{"formula": "Co3Ga4", "sg": "R-3m", "xc": "DFT (r2SCAN)", "E above hull [meV atom⁻¹]": 34, "crystal binding energy relative to isolated atoms [eV atom⁻¹]": 3.81, "DOS at E_F [per eV per atom]": 0.62, "γ_band [mJ/(mol K²)]": 10.29, "density [g/cm^3]": 8.41}
{"formula": "melt-quenched amorphous Co–Zr (83 at.% Co and 17 at.% Zr)", "xc": "DFT (r2SCAN)", "remark": "a learned potential made the glass", "phonon entropy S_ph (T = 300 K) [k_B per atom]": 3.76, "E_ZPE [meV atom⁻¹]": 33.9}
{"formula": "La4N2Te2Se", "sg": "C2/m", "xc": "r2SCAN+rVV10", "S_vib at 50 K [J/(mol K)]": 46.8, "S_vib at 100 K [J/(mol K)]": 128.7, "S_vib at 200 K [J/(mol K)]": 246.6, "S_vib at 298 K [J/(mol K)]": 325.8, "S_vib at 600 K [J/(mol K)]": 475.2, "S_vib at 1000 K [J/(mol K)]": 588.6}
{"formula": "CuAu2AlTe4", "sg": "I-42m", "xc": "r2SCAN+rVV10", "E above hull [meV atom⁻¹]": 88, "crystal binding energy relative to isolated atoms [eV atom⁻¹]": 3.34, "DOS at E_F [per eV per atom]": 0.54, "γ_band [mJ/(mol K²)]": 10.24, "density [g/cm^3]": 7.33, "formation energy with SOC [eV atom⁻¹]": -0.147}
{"formula": "Y4Ag", "sg": "I4/m", "xc": "DFT (r2SCAN)", "E above hull [meV atom⁻¹]": 46, "crystal binding energy relative to isolated atoms [eV atom⁻¹]": 3.96, "DOS at E_F [per eV per atom]": 0.97, "γ_band [mJ/(mol K²)]": 11.40, "density [g/cm^3]": 5.18}
{"formula": "TaW2MoB4", "sg": "Pmm2", "xc": "DFT (r2SCAN)", "E above hull [meV atom⁻¹]": 13, "crystal binding energy relative to isolated atoms [eV atom⁻¹]": 7.32, "DOS at E_F [per eV per atom]": 0.33, "γ_band [mJ/(mol K²)]": 6.16, "density [g/cm^3]": 13.55, "formation energy with SOC [eV atom⁻¹]": -0.527}
{"formula": "GdTc2P2", "sg": "I4/mmm", "xc": "DFT (r2SCAN)", "E above hull [meV atom⁻¹]": 22, "crystal binding energy relative to isolated atoms [eV atom⁻¹]": 5.64, "DOS at E_F [per eV per atom]": 0.55, "γ_band [mJ/(mol K²)]": 6.55, "density [g/cm^3]": 8.41}
{"formula": "Co2VSb", "sg": "Fm-3m", "xc": "r2SCAN, quasi-harmonic to first order, at constant pressure, with the electrons' part, if any", "heat capacity at constant pressure at 300 K (r2SCAN) [J/(mol K)]": 96.0}
{"formula": "La2Pd2Pt6Sb", "sg": "Amm2", "xc": "DFT (r2SCAN)", "E above hull [meV atom⁻¹]": 22, "crystal binding energy relative to isolated atoms [eV atom⁻¹]": 5.65, "DOS at E_F [per eV per atom]": 0.45, "γ_band [mJ/(mol K²)]": 11.7, "density [g/cm^3]": 13.52, "formation energy with SOC [eV atom⁻¹]": -0.825}
{"formula": "Zr2Nb", "sg": "P4/nmm", "xc": "PBEsol+DMFT", "Sommerfeld coefficient [mJ/(mol K²)]": 11.661}
{"formula": "Zr4MoN5", "sg": "R-3m", "xc": "PBEsol+DMFT", "Sommerfeld coefficient [mJ/(mol K²)]": 11.69}
{"formula": "AgAu2SiTe4", "sg": "I-42m", "xc": "r2SCAN+rVV10", "E above hull [meV atom⁻¹]": 76, "crystal binding energy relative to isolated atoms [eV atom⁻¹]": 3.21, "DOS at E_F [per eV per atom]": 0.61, "γ_band [mJ/(mol K²)]": 11.52, "density [g/cm^3]": 7.35, "formation energy with SOC [eV atom⁻¹]": -0.002}
{"formula": "Ti6Fe7Zn5", "sg": "P-3m1", "xc": "r2SCAN+DMFT at 600 K with a fixed double counting", "minimum of the magnetic-ion character at the VBM and at the CBM (DMFT, 0 if gapless or if the gap is set by a wide band) [%]": 0.00, "electronic heat capacity coefficient by DMFT [mJ/(mol K²)]": 128}
{"formula": "Sr2CaAu4Zn3", "sg": "P-4m2", "xc": "DFT (r2SCAN)", "E above hull [meV atom⁻¹]": 71, "crystal binding energy relative to isolated atoms [eV atom⁻¹]": 2.96, "DOS at E_F [per eV per atom]": 0.47, "γ_band [mJ/(mol K²)]": 11.2, "density [g/cm^3]": 8.60, "formation energy with SOC [eV atom⁻¹]": -0.585}
{"formula": "LaFe4Al8", "sg": "I4/mmm", "case": "-1.5% biaxial strain in the (001) plane", "xc": "PBEsol+DMFT", "Sommerfeld coefficient [mJ/(mol K²)]": 130.5}
{"formula": "yttrium oxide fluoride (YOF)", "sg": "Pbca", "xc": "DFT (r2SCAN)", "S_vib at 50 K [J/(mol K)]": 2.7, "S_vib at 100 K [J/(mol K)]": 13.5, "S_vib at 200 K [J/(mol K)]": 40.2, "S_vib at 298 K [J/(mol K)]": 63.0, "S_vib at 600 K [J/(mol K)]": 110.1, "S_vib at 1000 K [J/(mol K)]": 147.0}
{"formula": "Hf2NbC3", "sg": "P-3m1", "xc": "DFT (r2SCAN)", "S_vib at 50 K [J/(mol K)]": 6.0, "S_vib at 100 K [J/(mol K)]": 28.8, "S_vib at 200 K [J/(mol K)]": 75.0, "S_vib at 298 K [J/(mol K)]": 115.2, "S_vib at 600 K [J/(mol K)]": 204.0, "S_vib at 1000 K [J/(mol K)]": 276.6}
{"formula": "Nb2RhAu2", "sg": "Immm", "xc": "PBEsol+DMFT", "Sommerfeld coefficient [mJ/(mol K²)]": 8.630}
{"formula": "Co3IrAl4", "sg": "Pmmm", "xc": "PBEsol+DMFT", "Sommerfeld coefficient [mJ/(mol K²)]": 10.288}
{"formula": "TaPtGe", "sg": "Pnma", "xc": "DFT (r2SCAN)", "E above hull [meV atom⁻¹]": 93, "crystal binding energy relative to isolated atoms [eV atom⁻¹]": 6.28, "DOS at E_F [per eV per atom]": 0.45, "γ_band [mJ/(mol K²)]": 3.21, "density [g/cm^3]": 15.55, "formation energy with SOC [eV atom⁻¹]": -0.425}
{"formula": "Ag2CuSbTe4", "sg": "I-42m", "case": "element: Te", "xc": "r2SCAN+rVV10, harmonic, at constant volume", "harmonic heat capacity C_V at 298 K (r2SCAN) [J/(mol K)]": 194.4}
{"formula": "Ca4NTe2", "sg": "I4/mmm", "xc": "r2SCAN+rVV10", "E above hull [meV atom⁻¹]": 74, "crystal binding energy relative to isolated atoms [eV atom⁻¹]": 4.11, "DOS at E_F [per eV per atom]": 0.46, "γ_band [mJ/(mol K²)]": 7.56, "density [g/cm^3]": 3.98, "formation energy with SOC [eV atom⁻¹]": -1.438}
{"formula": "V2NAs", "sg": "P63/mmc", "xc": "PBEsol+DMFT", "Sommerfeld coefficient [mJ/(mol K²)]": 11.336}
{"formula": "La11Rh4Ga9", "sg": "Cmmm", "xc": "DFT (r2SCAN)", "E above hull [meV atom⁻¹]": 41, "crystal binding energy relative to isolated atoms [eV atom⁻¹]": 4.50, "DOS at E_F [per eV per atom]": 0.71, "γ_band [mJ/(mol K²)]": 39.8, "density [g/cm^3]": 7.14}